DFT results

F6 Ga1 Ti1 [P-1]
functional: r²SCAN+U
saturation magnetisation μ_0M_s: 0.12 T

Rh2Zn3 [P4/m]
functional: r2SCAN
L* (CIELAB colour): 79
a*: 1
CIELAB b*: 5
C* (CIELAB color): 5

Ge1 Ni3 Pt1 Si3 [R3], palladium-on-platinum substitution, 1/4 substitution
functional: HSE06
density of states within about 0.4 eV of the Fermi energy: 0.271 states/eV per atom

Cu3 Pt4 Sb1 [I4/mmm]
functional: r2SCAN
bulk resistivity times mean free path along the axis where the product is largest: 12.9 ×10⁻¹⁶ Ω m²

Ba1 Dy2 O5 Pd1 [P4/mbm]
functional: r2SCAN
root mean square atomic displacement (Ba, ∥ c, 298 K): 0.089 Å
rms displacement of Ba perpendicular to c at 298 K: 0.078 Å
root mean square atomic displacement (Dy, ∥ c, 298 K): 0.065 Å
rms displacement of Dy perpendicular to c at 298 K: 0.064 Å
root mean square atomic displacement (Pd, ∥ c, 298 K): 0.051 Å
rms displacement of Pd perpendicular to c at 298 K: 0.062 Å

Cu2 Ga2 Zr1 [I4/mmm]
functional: r2SCAN
G: 51.3 GPa
Young modulus: 136 GPa
Poisson's ratio ν: 0.33
D_calc: 7.73 g cm⁻³
K: 131 GPa
universal elastic anisotropy (AU): 0.48

Li2DyZrF8 [I-4]
functional: r2SCAN
net non-4f magnetic moment: 1 μB per formula unit
magnetization μ₀M without 4f moments: 0.084 T

Ba1 Ca1 Ge1 [Pnma], at a temperature of 600 K
functional: r2SCAN
κL along a in a single 100 nm grain: 0.51 W/(m K)
lattice thermal conductivity along the b axis within a single 100 nm grain: 0.64 W/(m K)
lattice thermal conductivity along the c axis within a single 100 nm grain: 0.59 W/(m K)

Ba3RhO6 [C2/m]
functional: r2SCAN
energy offset ΔE to the next same-spin valence band: 0.11 eV

Mo1 Zr5 [Cmmm], under 16 GPa pressure
functional: r2SCAN
V/N: 19 Å3/atom

ordered LaPt2In0.5Al1.5 [P-4m2]
functional: r2SCAN
bulk resistivity times mean free path along the axis where the product is largest: 38.9 ×10⁻¹⁶ Ω m²

Mo1 O6 U1 [P21/c]
functional: HSE06
κph at 300 K along the most thermally conductive direction, from the BTE at the HSE06 level: 1.01 W/(m K)